Crystal, Symmetry, Case, experiment, Method, Remark, Result
Au1 N1 Sr2, Cmcm, -, -, r²SCAN, -, formation energy -0.75 eV/atom
In6 Sn4 Sr1, P-6m2, -, -, r²SCAN, -, states at Fermi level with spin-orbit coupling 0.49 per eV per atom
Ba9 Pd1 Pt3, P2_1/m, -, -, r²SCAN, -, states at the Fermi level 0.65 per eV per atom
Al1 Mn1 S4 Zn1, Imma, evaluated at temperature T = 600 K, -, r²SCAN, "metallic, and in good metals electrons carry most of the heat; the lattice part leaves out scattering by electrons, so may be too high", lattice thermal conductivity 3.8 W/(m K); isotopically pure lattice thermal conductivity 3.8 W/(m K); lattice thermal conductivity in 100 nm grains 2.7 W/(m K); lattice thermal diffusivity 1.7 mm²/s; isochoric heat capacity 2.21 MJ/(m³ K); heat capacity weighted anharmonic linewidth percent of frequency 4.3
AuInSnSe3, Cmcm, -, -, r²SCAN + spin-orbit coupling, "The undoped crystal's own electrons and holes change the coefficient by 10 μV/K or more up to 10¹⁹ per cm³ at 600 K and up to 10¹⁹ at 900 K, and the second set's often at heavier doping and lower temperature too. Those values hang on the gap, and on giving electrons and holes the same relaxation time. r2SCAN usually makes a gap too narrow. HSE06 gives these bands a gap of 0.63 eV", "undoped Seebeck coefficient (a, 300 K) -384 μV/K; undoped Seebeck coefficient (a, 600 K) -182 μV/K; undoped Seebeck coefficient (a, 900 K) -103 μV/K; undoped Seebeck coefficient (b, 300 K) 387 μV/K; undoped Seebeck coefficient (b, 600 K) 170 μV/K; undoped Seebeck coefficient (b, 900 K) 114 μV/K"
calcium pyrosulfate, P-1, -, -, r²SCAN, -, energy above hull 0.0 meV/atom; cohesive energy 4.71 eV/atom; density 2.13 g/cm³
dititanium carbide, I4_1/amd, "Sb atom occupying a Ti lattice site (SbTi), 1 in every 16 substituted", -, PBEsol, -, substitution energy 2.98 eV
wurtzite CdSe, P63mc, -, "thermal conductivity = 0.063 W/(cm K) (300 K), thermal conductivity = 6.2 W/(m K) (hexagonal, point group 6mm, single crystal, in the basal plane, 293 K), thermal conductivity = 6.9 W/(m K) (hexagonal, point group 6mm, single crystal, along c, 293 K)", PBEsol, -, mean lattice thermal conductivity at 300 K 7.902 W/(m K); lattice thermal conductivity across the c axis at 300 K 7.693 W/(m K); lattice thermal conductivity along the c axis at 300 K 8.320 W/(m K); mean lattice thermal conductivity at 300 K with a single isotope of each element 8.116 W/(m K)
Ba2 Ge1 O6 Sn1, P4/mmm, +1.2% (001) biaxial strain, -, PBEsol, -, "density of states within about 0.2 eV of the Fermi level 0.153 states/eV per atom; energy relative to the unstrained cell 3.330 meV/atom; mean in-plane stress, positive in tension 3.533 GPa"
TaIrCoAl, R3m, "-3% biaxial strain in the (110) plane, other dimensions held", -, HSE06, -, calculated band gap 0.92 eV
Ag1 W1, Cmme, "(100) surface, film thickness 9.4 Å", -, PBEsol, -, surface energy 2.13 J/m2
CaMgSi2, Pnma, -, -, r²SCAN, -, colour CIELAB (L*) 70; colour CIELAB (a*) 1; colour CIELAB (b*) -5; colour CIELAB (C*) 5
LaIrH6, R-3m, -, -, r²SCAN, -, calculated least direct gap with spin-orbit coupling 2.63 eV
Ge1 Mg2 N4 Sn1, Pc, temperature: 300, -, r²SCAN, -, lattice thermal conductivity along c at 300 K by the Boltzmann equation in r2SCAN 47.80 W/(m K)
La7BiSb2N2, I4/mmm, -, -, r²SCAN+rVV10, -, states at the Fermi level per eV per atom of its element (La 5d) 1.15; states at the Fermi level per eV per atom of its element (La 4f) 0.15; states at the Fermi level per eV per atom of its element (Bi 6s) 0.009; states at the Fermi level per eV per atom of its element (Bi 6p) 0.16; states at the Fermi level per eV per atom of its element (Sb 5s) 0.006; states at the Fermi level per eV per atom of its element (Sb 5p) 0.12
Hf2 Nb1 Si1, P4/mmm, -, -, r²SCAN, -, "density of states within about 0.2 eV of the Fermi level 0.691 states/eV per atom; mean Fermi velocity 3.683 10⁵ m/s; Drude plasma energy (mean over directions) 4.183 eV; Drude plasma energy (in the basal plane) 4.437 eV; resistivity times mean free path, ρλ (mean over directions) 11.93 10⁻¹⁶ Ω m²; resistivity times mean free path, ρλ (in the basal plane) 10.31 10⁻¹⁶ Ω m²"